VSi2 (#70) by DFT (r2SCAN) -> crystal density 4.74 g/cm^3, decomposition energy ΔE_d (compound minus competing phases) 25 meV/atom, cohesive energy 5.11 eV atom⁻¹, DOS at the Fermi level 0.43 per eV per atom [experiment: VSi2 (CrSi2 type, P6222): density 4.71 g/cm³ (X-ray density)]
Rb3FeO4 (#121) by r²SCAN+U -> crystal density 3.69 g/cm^3
Ca7Hg5O6Br12 (#6) by r²SCAN+rVV10 -> crystal density 5.24 g/cm^3, cohesive energy 3.62 eV atom⁻¹
La2SnSe4 (I-42d) by r²SCAN+rVV10 -> crystal density 6.35 g/cm^3, decomposition energy ΔE_d (compound minus competing phases) 40 meV/atom, cohesive energy 5.03 eV atom⁻¹
Rb2NiPdF6 (Fm-3m) by r²SCAN+U -> crystal density 5.10 g/cm^3, decomposition energy ΔE_d (compound minus competing phases) -6 meV/atom
Rb3Au2I (#164) by r²SCAN+rVV10 -> crystal density 5.01 g/cm^3, decomposition energy ΔE_d (compound minus competing phases) 80 meV/atom, cohesive energy 2.59 eV atom⁻¹
LiBaInSb2 (#10), no spin by DFT (r2SCAN) -> crystal density 5.17 g/cm^3, cohesive energy 3.06 eV atom⁻¹
Na2PbO3 (#71) by DFT (r2SCAN) -> crystal density 6.60 g/cm^3, decomposition energy ΔE_d (compound minus competing phases) 56 meV/atom, cohesive energy 3.69 eV atom⁻¹
CoO(OH) (#31) by DFT (r2SCAN) -> crystal density 5.60 g/cm^3, cohesive energy 4.42 eV atom⁻¹ [experiment: CoO(OH) (R-3m): density 4.6 g/cm³]
Mg2NiH4 (#15) by DFT (r2SCAN) -> crystal density 2.77 g/cm^3, decomposition energy ΔE_d (compound minus competing phases) -58 meV/atom, cohesive energy 2.79 eV atom⁻¹ [experiment: density 2.685 g/cm³]
Cs2NiGeBr6 (#160) by DFT (r2SCAN) -> crystal density 4.41 g/cm^3, decomposition energy ΔE_d (compound minus competing phases) 21 meV/atom, cohesive energy 3.03 eV atom⁻¹
RbNaPb2Se3 (#2) by DFT (r2SCAN) -> crystal density 5.27 g/cm^3, decomposition energy ΔE_d (compound minus competing phases) 17 meV/atom, cohesive energy 3.08 eV atom⁻¹
NaMn4AsTe3 (#99) by r²SCAN+rVV10 -> crystal density 4.57 g/cm^3, decomposition energy ΔE_d (compound minus competing phases) 44 meV/atom, cohesive energy 3.42 eV atom⁻¹
Pd5InP (#123) by DFT-PBEsol -> crystal density 10.59 g/cm^3, DOS at the Fermi level 0.15 per eV per atom
AgTaS3 (#62) by DFT (r2SCAN) -> crystal density 5.45 g/cm^3, cohesive energy 4.69 eV atom⁻¹ [experiment: AgTaS3 (phase not stated): density 6.82 g/cm³ (orthorhombic, layered)]
TiPd3 (#139) by DFT (r2SCAN) -> crystal density 10.19 g/cm^3, decomposition energy ΔE_d (compound minus competing phases) 38 meV/atom, DOS at the Fermi level 0.43 per eV per atom
CsZn4P3 (R-3m) by r²SCAN+rVV10 -> crystal density 4.81 g/cm^3, decomposition energy ΔE_d (compound minus competing phases) 30 meV/atom, cohesive energy 2.66 eV atom⁻¹
Ra2GdWO6 (Cmc21) by r²SCAN+U -> crystal density 9.16 g/cm^3, decomposition energy ΔE_d (compound minus competing phases) 45 meV/atom
CsK2Cd3P3 (#189) by DFT (r2SCAN) -> crystal density 3.95 g/cm^3, decomposition energy ΔE_d (compound minus competing phases) 30 meV/atom, cohesive energy 2.20 eV atom⁻¹
ThOs3Al2 (#191) by DFT (r2SCAN) -> crystal density 13.57 g/cm^3, decomposition energy ΔE_d (compound minus competing phases) 105 meV/atom, cohesive energy 6.59 eV atom⁻¹, DOS at the Fermi level 0.93 per eV per atom
cubic BaF2 by DFT-PBE -> crystal density 4.696 g/cm^3, average nearest-neighbor distance ⟨d_NN⟩ 2.720 Å, average Ba-site bond length (8 nearest neighbors) 2.720 Å [experiment: density 4.88 g/cm³ (fluorite, single crystal, theoretical (X-ray) density)]
BaCrSe3 (#2) by r²SCAN+rVV10 -> crystal density 5.18 g/cm^3, decomposition energy ΔE_d (compound minus competing phases) 19 meV/atom, cohesive energy 4.19 eV atom⁻¹
KAgS (#63) by DFT-PBE -> crystal density 3.50 g/cm^3, decomposition energy ΔE_d (compound minus competing phases) 38 meV/atom, cohesive energy 2.84 eV atom⁻¹
O3-KCrO2 by r²SCAN+U -> crystal density 4.26 g/cm^3
half-Heusler ZrCoBi by DFT (r2SCAN) -> crystal density 10.09 g/cm^3, decomposition energy ΔE_d (compound minus competing phases) -94 meV/atom, cohesive energy 4.65 eV atom⁻¹
BaCN2 (I4/mcm) by r²SCAN+rVV10 -> crystal density 4.59 g/cm^3, decomposition energy ΔE_d (compound minus competing phases) -435 meV/atom, cohesive energy 5.87 eV atom⁻¹ [experiment: BaCN2 (orthorhombic, Pn21a or Pnma): density 3.11 g/cm³ (single crystal, X-ray density, X-ray diffraction)]
LaCoSn (#62), no spin by DFT-PBE -> crystal density 7.90 g/cm^3, cohesive energy 4.59 eV atom⁻¹, DOS at the Fermi level 0.54 per eV per atom
NaGdS2 (#166) by DFT-PBEsol -> crystal density 4.50 g/cm^3
NdCuSi (#194) by DFT-PBE -> crystal density 6.39 g/cm^3, decomposition energy ΔE_d (compound minus competing phases) -65 meV/atom, DOS at the Fermi level 0.51 per eV per atom
LiFeBr4 (#14) by r²SCAN+rVV10 -> crystal density 3.81 g/cm^3, decomposition energy ΔE_d (compound minus competing phases) -2 meV/atom, cohesive energy 3.11 eV atom⁻¹
Tl3NbO4 (#40) by DFT (r2SCAN) -> crystal density 7.73 g/cm^3, decomposition energy ΔE_d (compound minus competing phases) 21 meV/atom, cohesive energy 4.70 eV atom⁻¹
Ti2CO (R-3m) by DFT (r2SCAN) -> crystal density 5.14 g/cm^3, decomposition energy ΔE_d (compound minus competing phases) -64 meV/atom, cohesive energy 6.91 eV atom⁻¹, DOS at the Fermi level 0.41 per eV per atom